DFT results

- orthorhombic CsKSbTl (Amm2): r²SCAN+rVV10 energy of formation -0.4 eV/atom
- tetragonal Ga₂LaTi₂ (I4/mmm): rVV10 (remark: doubtful: it includes the strain energy of another functional's geometry) energy of formation -0.3 eV/atom
- tetragonal BiSbTi₂Zr₂ (I4mm): r2SCAN energy of formation -0.5 eV/atom
- orthorhombic YFeO3 (Pnma): r²SCAN+U energy of formation -2.9 eV/atom
- orthorhombic Ag₂GeTe₃ (Cmc2₁): r²SCAN+rVV10 energy of formation 0.0 eV/atom
- YFeAl4 (Pmma): r2SCAN energy of formation -0.4 eV/atom
- orthorhombic Ca₂Fe₄GdNaO₂₄Ti₈ (Pmm2): r²SCAN+U energy of formation -3.0 eV/atom
- tetragonal B₂Fe₅NbTi₂ (P4/mbm): r2SCAN energy of formation -0.2 eV/atom
- orthorhombic CrCs₂S₄ (Pnma): r²SCAN+rVV10 energy of formation -1.1 eV/atom
- tetragonal BKS₄Si (I-4): PET-OMAD-S (machine-learned potential) energy of formation -0.7 eV/atom
- tetragonal Ag₂CdS₄Si (I-42m): PBEsol energy of formation -0.5 eV/atom
- orthorhombic CrO₄Sc (C222₁): r²SCAN+U energy of formation -2.6 eV/atom
- Y2Ni3PdGa4 (P-4m2): r2SCAN energy of formation -0.7 eV/atom
- orthorhombic Bi₂CdSr₂ (Cmc2₁): optB88-vdW energy of formation -0.8 eV/atom
- rhombohedral Cl₃H₄NPb (R3): rev-vdW-DF2 energy of formation -0.8 eV/atom
- rhombohedral Ag₃Bi₂Cs₃ (R-3m): r²SCAN+rVV10 energy of formation -0.3 eV/atom